Simulation summary

r2SCAN+rVV10 run on H2O (Cmcm, orthorhombic) finished: cell volume V (Z = 4) = 82.44 Å³
optB88-vdW run on CdPdRhZn (F-43m, cubic) finished: cell volume (Z = 4) = 249.9 Å³
r2SCAN run on Co5Ti4Y (P4/mmm, tetragonal) finished: conventional cell volume (10 atoms) = 143.9 Å³
HSE06 run on Hg3Se4Zn (I-42m, tetragonal) finished: conventional cell volume = 442.9 Å³, number of formula units Z = 2, volume per atom = 27.68 Å³
PET-OMat-S (machine-learned potential) run on Li2MgSb2Zn (P-4m2, tetragonal) finished: volume of the unit cell (6 atoms) = 140.1 Å³, volume per atom = 23.35 Å³
r2SCAN+rVV10 run on Ca3Ni4Ga4 (I-43m) finished: conventional cell volume = 389.0 Å³, number of formula units Z = 2, volume per atom = 17.68 Å³
PBEsol run on A-Gd2O3 finished: volume of the unit cell (Z = 1) = 69.38 Å³
HISS run on Nb6PdW (I4/mmm, tetragonal) finished: unit cell volume (Z = 2) = 274.4 Å³